1. δ-Ni2Al3 (P-3m1, #164): r2SCAN meta-GGA resistivity temperature coefficient α at 300 K 0.41 % per K, specific electrical resistance at 77 K 0.39 micro-ohm cm, ρ_wire (8 nm, 300 K, best of three axes) 18 micro-ohm cm, current-weighted electron mean free path at 300 K 31 nm, Drude scattering time τ at 300 K 34 fs, electronic part of the thermal conductivity at 300 K derived from the electrical resistivity via the W–F law 150 W/m·K
2. Zr4N5 (C2/m, #12): r2SCAN meta-GGA resistivity temperature coefficient α at 300 K 0.46 % per K, specific electrical resistance at 77 K 6.9 micro-ohm cm, ρ_wire (8 nm, 300 K, best of three axes) 69 micro-ohm cm, current-weighted electron mean free path at 300 K 3.9 nm, Drude scattering time τ at 300 K 7.3 fs, electronic part of the thermal conductivity at 300 K derived from the electrical resistivity via the W–F law 8.3 W/m·K